half-Heusler TiNiSn (F-43m), (111) surface, ending in Sn over Ni, from the bulk band edges by HSE06 -> surface ionization potential (IP) 4.34 eV
Ag2ClBr (I-42d), (110)-oriented surface, 10.6 Å thick film by TASK -> surface ionization potential (IP) 6.53 eV